{"compound": "Sr2AuO2Cl", "space_group": "R-3m", "method": "DFT (r2SCAN)", "volume of the unit cell (hexagonal axes, 18 atoms) [Å³]": 399.1}
{"compound": "Co4AuSn5", "space_group": "P4/mmm", "method": "MACE-MPA-0 (machine-learned potential)", "volume of the unit cell (Z = 1) [Å³]": 170.0}
{"compound": "B2 AuZn", "space_group": "Pm3̄m, cubic", "method": "DFT-PBEsol", "volume of the unit cell [Å³]": 30.66, "number of formula units Z": 1}
{"compound": "MnPSe₃", "space_group": "R3̄, rhombohedral", "method": "DFT (LDA)", "remark": "not the ground state", "volume of the unit cell (hexagonal axes, 30 atoms) [Å³]": 637.5}
{"compound": "AgPtPS₂", "space_group": "P2₁/c, monoclinic", "method": "hybrid DFT (HSE06)", "volume of the unit cell [Å³]": 411.2, "number of atoms in the cell": 20, "volume per atom [Å³]": 20.56}
{"compound": "3C-Ag", "method": "RPBE", "volume of the unit cell [Å³]": 74.59, "number of atoms in the cell": 4}
{"compound": "TiGeN₂O", "space_group": "Cc, monoclinic", "method": "DFT-PBE", "volume of the unit cell [Å³]": 318.2, "number of atoms in the cell": 20}
{"compound": "MnCo", "space_group": "P6̄m2, hexagonal", "method": "PET-MAD-S 1.6 (machine-learned potential)", "volume of the unit cell [Å³]": 20.34, "number of formula units Z": 1, "volume per atom [Å³]": 10.17}
{"compound": "LiNi₂Sb", "space_group": "Fm3̄m, cubic", "method": "OFR2", "volume of the unit cell (16 atoms) [Å³]": 207.0}
{"compound": "In₂Pb₄Bi", "space_group": "R3̄m, rhombohedral", "method": "DFT (LDA)", "volume of the unit cell (hexagonal axes) [Å³]": 590.1, "number of formula units Z": 3, "volume per atom [Å³]": 28.10}
{"compound": "LiAgSe", "space_group": "R3̄m, rhombohedral", "method": "r²SCAN+D4", "volume of the unit cell (hexagonal axes, Z = 12) [Å³]": 716.8}
{"compound": "ZnIn₆SnN₈", "space_group": "P4̄2m, tetragonal", "method": "DFT (r2SCAN)", "volume of the unit cell (16 atoms) [Å³]": 241.9}